Calculated properties

## HfZnMgO4 (Imma)
DFT-r2SCAN results
energy above the convex hull: 59 meV/atom
cohesive energy of the solid: 5.87 eV atom⁻¹
density: 6.78 g/cm³
formation energy per atom including spin-orbit coupling: -2.886 eV atom⁻¹

## Mg2Ge3O8 (C2/m)
DFT-r2SCAN results
energy above the convex hull: 37 meV/atom
cohesive energy of the solid: 5.10 eV atom⁻¹
density: 4.88 g/cm³

## VCdCuO4 (Cmcm)
DFT-r2SCAN results
energy above the convex hull: 27 meV/atom
cohesive energy of the solid: 4.79 eV atom⁻¹
density: 5.53 g/cm³

## AuKI4 (P2_1/c)
r²SCAN+rVV10 results
energy above the convex hull: 0.0 meV/atom
cohesive energy of the solid: 2.37 eV atom⁻¹
density: 5.34 g/cm³
formation energy per atom including spin-orbit coupling: -0.607 eV atom⁻¹

## WP4O13 (P-1)
r²SCAN+rVV10 results
energy above the convex hull: 75 meV/atom
cohesive energy of the solid: 5.48 eV atom⁻¹
density: 3.78 g/cm³
formation energy per atom including spin-orbit coupling: -2.165 eV atom⁻¹

## C6H14N4O6Zn (P-1)
r²SCAN+rVV10 results
energy above the convex hull: 66 meV/atom
cohesive energy of the solid: 4.44 eV atom⁻¹
density: 1.86 g/cm³

## K2ThAs2O8 (P2_1/c)
DFT-r2SCAN results
energy above the convex hull: 0.0 meV/atom
cohesive energy of the solid: 5.09 eV atom⁻¹
density: 4.94 g/cm³
formation energy per atom including spin-orbit coupling: -2.316 eV atom⁻¹

## CuDy3SiSe7 (P6_3)
DFT-r2SCAN results
remark: 4f levels left out
energy above the convex hull: 0.0 meV/atom
density: 6.82 g/cm³
experiment: density = 6.689 g/cm³ (hexagonal, calculated from X-ray cell)

## AlZnON (Pmc2_1)
DFT-r2SCAN results
energy above the convex hull: 0.0 meV/atom
cohesive energy of the solid: 4.87 eV atom⁻¹
density: 4.61 g/cm³

## Hg3Rb2Cl8 (C2/m)
r²SCAN+rVV10 results
energy above the convex hull: 43 meV/atom
cohesive energy of the solid: 2.39 eV atom⁻¹
density: 4.34 g/cm³
formation energy per atom including spin-orbit coupling: -1.284 eV atom⁻¹

## WYN3 (P2_1/m)
DFT-r2SCAN results
energy above the convex hull: 36 meV/atom
cohesive energy of the solid: 6.48 eV atom⁻¹
density: 6.69 g/cm³
formation energy per atom including spin-orbit coupling: -1.176 eV atom⁻¹

## RhZrAs (F-43m)
DFT-r2SCAN results
energy above the convex hull: 9 meV/atom
cohesive energy of the solid: 5.82 eV atom⁻¹
density: 7.98 g/cm³